Calculated properties

PBE run on Sr6CN2Te (P4/mmm) finished: volume of the conventional unit cell = 267.9 Å³, number of atoms in the cell = 10
r2SCAN0 run on beta-cristobalite SiO2 (Fd-3m) finished: volume of the conventional unit cell (24 atoms) = 399.4 Å³
r2SCAN+rVV10 run on Ta8InTe (I4mm) finished: volume of the conventional unit cell (Z = 2) = 395.0 Å³, volume per atom = 19.75 Å³
MACE-MPA-0 (machine-learned potential) run on VCo3 (I4/mmm) finished: volume of the conventional unit cell = 88.56 Å³, number of atoms in the cell = 8
r2SCAN+rVV10 run on RhCuAl4 (C2/m) finished: volume of the conventional unit cell = 167.3 Å³, number of formula units Z = 2
rigid-ion Morse (force field) run on alpha-quartz GeO2 (P3221) finished: volume of the conventional unit cell = 149.6 Å³, number of formula units Z = 3
r2SCAN run on PrRhBr (P-3m1) finished: volume of the conventional unit cell (6 atoms) = 174.0 Å³
PBEsol run on InSc3O6 (R3) finished: volume of the conventional unit cell (hexagonal axes, Z = 3) = 357.2 Å³, volume per atom = 11.91 Å³
HSE06 run on InN (P-6m2) finished: volume of the conventional unit cell = 25.81 Å³, number of atoms in the cell = 2, volume per atom = 12.91 Å³
HSE12s run on TlPbSbBr6 (P312) finished: volume of the conventional unit cell = 357.1 Å³, number of formula units Z = 1
r2SCAN+D3(BJ) run on WS2 (R-3m) finished: volume of the conventional unit cell (hexagonal axes) = 161.3 Å³, number of formula units Z = 3
r2SCAN run on AgAlTe2 (I-42d) finished: volume of the conventional unit cell (16 atoms) = 491.7 Å³
r2SCAN run on PtCu2 (C2/m) finished: volume of the conventional unit cell = 154.3 Å³, number of formula units Z = 4, volume per atom = 12.86 Å³
PBEsol run on ZrWSi (Ima2) finished: volume of the conventional unit cell (Z = 4) = 195.5 Å³, volume per atom = 16.29 Å³
r2SCAN run on Ca6CuZn5 (Cmmm) finished: volume of the conventional unit cell = 575.8 Å³, number of formula units Z = 2, volume per atom = 23.99 Å³
HSE06 run on HfAu2 (I4/mmm) finished: volume of the conventional unit cell = 109.8 Å³, number of atoms in the cell = 6
r2SCAN run on RbAuSeSO8 (P1) finished: volume of the conventional unit cell (12 atoms) = 186.1 Å³
PBEsol run on Hf3ZrSi8 (Cm) finished: volume of the conventional unit cell (24 atoms) = 383.4 Å³
PBEsol run on BaPbHf2O6 (P4/mmm) finished: volume of the conventional unit cell (10 atoms) = 140.6 Å³
MACE-MPA-0 (machine-learned potential) run on Nb2TeS2 (Cm) (remark: doubtful: it relaxed to a cell whose proportions differ from the given one's by over 8%) finished: volume of the conventional unit cell = 466.6 Å³, number of formula units Z = 4, volume per atom = 23.33 Å³
PBEsol run on Ta2IrCo5 (Amm2) finished: volume of the conventional unit cell (16 atoms) = 195.6 Å³, volume per atom = 12.22 Å³
r2SCAN run on CaHfNi10 (Pmmm) finished: volume of the conventional unit cell (12 atoms) = 154.3 Å³
HSE06 run on BeZn2Se2Te (P3m1) finished: volume of the conventional unit cell = 274.7 Å³, number of formula units Z = 2
r2SCAN run on La5YO8(NO3)2 (Cmmm) finished: volume of the conventional unit cell (Z = 4) = 1420 Å³, volume per atom = 16.14 Å³